First-principles data

According to hybrid DFT (HSE06), Sc2BAlN4 [P3m1, No. 156] has a unit-cell volume (Z = 1) of 90.04 Å³.
According to r2SCAN+U, Cu7Mn11O24 (copper manganese oxide) [P1, No. 1] has a unit cell volume of 438.9 Å³ and a number of formula units Z of 1.